First-principles data

Task: estimate the r²SCAN result for Ni4AuGa3 (No. 123).
Answer: electric field gradient (EFG) V_zz at nickel nuclei -2.66 ×10²¹ V/m², EFG asymmetry (Ni) 0.22, Ni NQCC (absolute value) 10.4 MHz and highest-frequency Ni NQR line 5.25 MHz

Task: estimate the r²SCAN+rVV10 result for Na3Sr3Sb2P (No. 189).
Answer: electric field gradient (EFG) V_zz at phosphorus nuclei -0.35 ×10²¹ V/m² and EFG asymmetry (P) 0.00

Q: What does r²SCAN give for La2Mo2C3 (No. 12)?
A: The electric field gradient (EFG) V_zz at lanthanum nuclei is -17.2 ×10²¹ V/m², the EFG asymmetry (La) is 0.68, the La NQCC (absolute value) is 85.8 MHz, the highest-frequency La NQR line is 17.5 MHz, the electric field gradient (EFG) V_zz at molybdenum nuclei is -19.2 ×10²¹ V/m² and the EFG asymmetry (Mo) is 0.34.

Q: What does r²SCAN+rVV10 give for Cs3BiSc2Te6 (C2/m)?
A: The electric field gradient (EFG) V_zz at bismuth nuclei is -8.45 ×10²¹ V/m², the EFG asymmetry (Bi) is 0.11, the Bi NQCC (absolute value) is 86.3 MHz, the highest-frequency Bi NQR line is 14.4 MHz, the electric field gradient (EFG) V_zz at scandium nuclei is 0.30 ×10²¹ V/m² and the EFG asymmetry (Sc) is 0.28.

Task: estimate the r²SCAN result for BiScO3 (Pcca).
Answer: electric field gradient (EFG) V_zz at bismuth nuclei -43.7 ×10²¹ V/m², EFG asymmetry (Bi) 0.26, Bi NQCC (absolute value) 446 MHz, highest-frequency Bi NQR line 73.9 MHz, electric field gradient (EFG) V_zz at scandium nuclei -2.76 ×10²¹ V/m² and EFG asymmetry (Sc) 0.12

Task: estimate the r²SCAN result for Fr3KF4 (No. 65).
Answer: electric field gradient (EFG) V_zz at potassium nuclei 1.07 ×10²¹ V/m², EFG asymmetry (K) 0.24, K NQCC (absolute value) 1.56 MHz and highest-frequency K NQR line 0.786 MHz

Q: What does r²SCAN give for Nb2MnPt3 (No. 65)?
A: The electric field gradient (EFG) V_zz at niobium nuclei is -0.91 ×10²¹ V/m², the EFG asymmetry (Nb) is 0.36, the Nb NQCC (absolute value) is 7.04 MHz, the highest-frequency Nb NQR line is 1.16 MHz, the electric field gradient (EFG) V_zz at manganese nuclei is -0.28 ×10²¹ V/m² and the EFG asymmetry (Mn) is 0.22.

Task: estimate the r²SCAN+rVV10 result for FrICl6 (No. 166).
Answer: electric field gradient (EFG) V_zz at francium nuclei -7.60 ×10²¹ V/m², EFG asymmetry (Fr) 0.00, electric field gradient (EFG) V_zz at iodine nuclei 1.46 ×10²¹ V/m², EFG asymmetry (I) 0.00, I NQCC (absolute value) 24.4 MHz and highest-frequency I NQR line 7.31 MHz

Q: What does r²SCAN give for Sr2AuIn (P21/m)?
A: The electric field gradient (EFG) V_zz at indium nuclei is -10.3 ×10²¹ V/m², the EFG asymmetry (In) is 0.18, the In NQCC (absolute value) is 193 MHz and the highest-frequency In NQR line is 32.0 MHz.

Task: estimate the r²SCAN result for La3Mg9Ag2 (No. 71).
Answer: electric field gradient (EFG) V_zz at silver nuclei -5.18 ×10²¹ V/m² and EFG asymmetry (Ag) 0.91

Task: estimate the r²SCAN result for V4WRu (No. 65).
Answer: electric field gradient (EFG) V_zz at tungsten nuclei -11.7 ×10²¹ V/m², EFG asymmetry (W) 0.08, electric field gradient (EFG) V_zz at ruthenium nuclei 2.34 ×10²¹ V/m², EFG asymmetry (Ru) 0.72, Ru NQCC (absolute value) 26.0 MHz and highest-frequency Ru NQR line 7.21 MHz

Q: What does r²SCAN+rVV10 give for Rb2BiAuCl6 (No. 1)?
A: The electric field gradient (EFG) V_zz at bismuth nuclei is 5.35 ×10²¹ V/m², the Bi NQCC (absolute value) is 54.6 MHz and the highest-frequency Bi NQR line is 8.84 MHz.